DFT results

[r²SCAN] rhombohedral Co1 Ge1 Te1 (R3): unit cell volume (hexagonal axes) = 673.9 Å³, number of formula units Z = 12
[r2SCAN+rVV10] CdBeTe2 (P-4m2): unit cell volume = 112.3 Å³, number of formula units Z = 1
[GGA-PBE] SmVSb3 (Pbcm): conventional cell volume = 494.8 Å³, number of atoms in the cell = 20, volume per atom = 24.74 Å³
[GGA-PBEsol] TiNi2Al (Fm-3m): unit-cell volume (16 atoms) = 197.7 Å³, volume per atom = 12.36 Å³
[DFT-LDA] rhombohedral C2 P3 Zr5 (R-3m): cell volume V (hexagonal axes, Z = 3) = 462.7 Å³
[GGA-PBEsol] cubic Ga1 In3 P4 (P-43m): unit cell volume (8 atoms) = 191.8 Å³, volume per atom = 23.98 Å³
[GGA-PBEsol] tetragonal Au1 Ti3 Zn2 (P4mm): unit cell volume (6 atoms) = 93.20 Å³
[r²SCAN] Ti3VC3N (Amm2): cell volume = 154.3 Å³, number of atoms in the cell = 16, volume per atom = 9.643 Å³